r²SCAN gives ScCu5Au6 [Cmmm] a mean Bader basin volume V_Bader of Sc of 9.7 Å³, a mean Bader basin volume V_Bader of Cu of 11.6 Å³ and a mean Bader basin volume V_Bader of Au of 19.3 Å³.
r²SCAN gives SrCaCuGeSi₂ [Fmmm] a mean Bader basin volume V_Bader of Sr of 18.9 Å³, a mean Bader basin volume V_Bader of Ca of 14.7 Å³, a mean Bader basin volume V_Bader of Cu of 20.1 Å³, a mean Bader basin volume V_Bader of Ge of 27.6 Å³ and a mean Bader basin volume V_Bader of Si of 24.9 Å³.
r²SCAN predicts that Nb12Sn3Bi [Pmmm] has a mean Bader basin volume V_Bader of Nb of 17.5 Å³, a mean Bader basin volume V_Bader of Sn of 22.2 Å³ and a mean Bader basin volume V_Bader of Bi of 24.3 Å³.
r²SCAN predicts that Zr₂AuZn [Amm2] has a mean Bader basin volume V_Bader of Zr of 16.6 Å³, a mean Bader basin volume V_Bader of Au of 25.8 Å³ and a mean Bader basin volume V_Bader of Zn of 19.2 Å³.